Simulation summary

Electrons in BeTe (space group F-43m) was studied in PBEsol on HSE06 bands (remark: The power factor isn't converged with the carriers' mesh of wavevectors), where its drift mobility μd at room temperature equals 430 cm² V⁻¹ s⁻¹, its weighted carrier mobility at room temperature equals 420 cm² V⁻¹ s⁻¹, its diffusivity at room temperature equals 11 cm²/s, its carrier momentum relaxation time τm at room temperature equals 90 fs, its relative contribution of the acoustic branches to electrical resistivity (nearest 5%) equals 30 and its m*_cond(300 K) equals 0.37 m_0.
Within PBEsol on HSE06 bands + spin-orbit coupling, electrons in ferroelectric LiNbO3 (space group R3c) (remark: Along at least one direction, the mobility isn't converged; The power factor isn't converged with the carriers' mesh of wavevectors) is found to have a drift mobility along the a axis at room temperature of 7.0 cm² V⁻¹ s⁻¹ and a c-axis drift mobility (300 K) of 10 cm² V⁻¹ s⁻¹.